| Formula | Space group | Functional | Result |
|---|---|---|---|
| RbNa2BO3 | Pmmn | DFT-r2SCAN | crystallographic density D$_{x}$ 2.39 g/cm^3; E$_{hull}$ (compound itself excluded from the hull) 197 meV/atom; cohesive energy per atom 4.46 eV per atom |
| hexagonal Ba$_{3}$BiBO$_{3}$ | P6$_{3}$/mmc | r²SCAN+rVV10 | net magnetization 0.0 μB per atom |
| tetragonal K$_{2}$Mg$_{2}$BiSb$_{2}$ | P4/nmm | DFT-r2SCAN | smallest principal value of ħω_p 0.06 eV; total solar absorptance of a smooth, flat surface 54 %; quasi-static Q$_{LSPR}$ (−ε$_{1}$/ε$_{2}$) at 555 nm 0.00; reflectance at 555 nm 11 %; visible light transmittance of a film 10 nm thick 92 %; reflectance contrast between polarisations at 555 nm 18 points |
| orthorhombic MnZn$_{2}$P$_{2}$ | Fdd2 | r²SCAN+rVV10 | crystallographic density D$_{x}$ 4.55 g/cm^3; E$_{hull}$ (compound itself excluded from the hull) 88 meV/atom; cohesive energy per atom 3.06 eV per atom |